First-principles data

When Tb2AlTe (space group Cmcm) is calculated with DFT (r2SCAN) (remark: 4f moments left out), the magnetic moment is 0.00 μB per formula unit.
We ran DFT (r2SCAN) on A-type Pr2O3 (remark: 4f moments left out) and found that its magnetic moment is 0.00 μB per formula unit.
We ran LDA+U on PrCoC2 (space group Cc) (remark: other calculations of this phase find no net moment) and found that its magnetic moment is 2.03 μB per formula unit.
We ran DFT (r2SCAN) on rhombohedral CsGeCl3 and found that its magnetic moment is 0.00 μB per formula unit.
When TiV2Re (space group Fm-3m) is calculated with DFT (r2SCAN), the magnetic moment is 1.74 μB per formula unit.
When MnFePtNi9 (space group No. 99) is calculated with SCAN (remark: another spin order may be lower), the magnetic moment is 13.57 μB per formula unit.
We ran BEEF-vdW on NdYMg6 (space group No. 215) (remark: 4f moments left out) and found that its magnetic moment is 0.00 μB per formula unit.
When LiMnSe2 (space group No. 162) is calculated with DFT (r2SCAN), the magnetic moment is 4.0 μB per formula unit.
We ran DFT-PBE on Hf7B4N5 (space group No. 166) and found that its magnetic moment is 0.00 μB per formula unit.
When BOF (space group No. 38) is calculated with r2SCAN+rVV10, the magnetic moment is 0.00 μB per formula unit.
When BeMoN2 (space group No. 160) is calculated with DFT (r2SCAN), the magnetic moment is 0.00 μB per formula unit.
When Li2ZnF4 (space group No. 74) is calculated with HSEsol, the magnetic moment is 0.00 μB per formula unit.
We ran DFT (r2SCAN) on HfMn2Co4Si (space group P4/mmm) and found that its magnetic moment is 10.11 μB per formula unit.
When K2AsH (space group No. 63) is calculated with DFT (r2SCAN), the magnetic moment is 0.00 μB per formula unit.
When Tl8Ru8O27 (space group No. 5) is calculated with r2SCAN+U, the magnetic moment is 0.00 μB per formula unit.
When orthorhombic MnFeP (space group Pnma) is calculated with DFT-PBE, the magnetic moment is 2.41 μB per formula unit.